First-principles data

r²SCAN gives orthorhombic Ti4N [Cmmm] a titanium 3d density of states at the Fermi energy per eV per titanium atom of 0.58 and a nitrogen 2p density of states at the Fermi energy per eV per nitrogen atom of 0.056.
GGA-PBEsol predicts that tetragonal Mg2Zn3Se5 [I-4m2] has a formation energy per atom of -0.87 eV atom⁻¹.
r²SCAN predicts that Ta2VRh [Ama2] has a formation energy per atom of -0.33 eV atom⁻¹.
r2SCAN+rVV10 predicts that cubic Ag(111)/tetragonal ZrO2(100), lattice match 4 has a d_min (film–substrate) of 2.43 angstrom and a potential step due to the interface dipole of 0.846 eV.
r²SCAN gives trigonal Mg2CdZn3Te6 [P3m1] (under biaxial strain of +1.6% in the (0001) plane) a lowest zone-center optical phonon frequency (negative if imaginary) of 22.38 1/cm, a mean high-frequency relative permittivity of 6.755 and a n_avg (long-wavelength limit, mean over directions) of 2.599.
GGA-PBEsol predicts that rhombohedral SrVF6 [R-3m] (under biaxial strain of +2% in the (11-20) plane) has a largest single-site spin moment (m_max) of 0.811 Bohr magnetons, a total energy per atom referenced to zero strain of 1.516 meV per atom and a mean biaxial stress (tension positive) of 0.904 GPa.
r²SCAN gives orthorhombic Sc2W3O12 an average electron effective mass of 1.50 mₑ.
r2SCAN with HSE06 band edges predicts that Br_S in monoclinic Sr2P2S6 [P2_1/c] (Wyckoff position 4e at (0.36, 0.5, 0.26)) has a ZPL energy for electron capture by the +1 charge state of 2.14 eV, a lattice reorganization energy λ (e⁻ capture, initial q = +1) of 1.18 eV, an avg. phonon energy (e⁻ capture at q = +1) of 27 meV, a lower-bound Huang-Rhys factor for capture of an electron by the defect with charge +1 of 44.3, a classical barrier for nonradiative electron capture in the +1 charge state of 0.20 eV and an E_em (radiative e⁻ capture, initial charge +1) of 0.96 eV.
r²SCAN gives orthorhombic CaCoTa2N4 [Cmcm] an EFG tensor eigenvalue V_zz for Ca of 2.87 ×10²¹ V/m², a (V_xx − V_yy)/V_zz at the Ca site of 0.23, an abs(C_Q) for Ca of 2.84 MHz, a highest Ca NQR frequency of 0.605 MHz, an EFG tensor eigenvalue V_zz for Co of 5.37 ×10²¹ V/m² and a (V_xx − V_yy)/V_zz at the Co site of 0.22.
HSE gives monoclinic SnGe2S6 [C2/c] a computed minimum direct band gap of 2.87 eV, a computed electronic band gap E_g with SOC included of 2.81 eV and a computed direct band gap with SOC of 2.86 eV.
r²SCAN gives tetragonal HfGa2Al [I-4m2] a worst-axis ρ_0λ of 16.6 ×10⁻¹⁶ Ω m².
r2SCAN+rVV10 predicts that orthorhombic AgAl4Te7 [Pmn2_1] has a net magnetic moment μ of 0.08 μB/atom.